r2SCAN meta-GGA run on Sr2RuNbO6 in I4/m finished: states at the Fermi level = 0.27 per eV per atom
r2SCAN meta-GGA run on Hf2SnB in P63/mmc, #194 finished: states at the Fermi level = 0.25 per eV per atom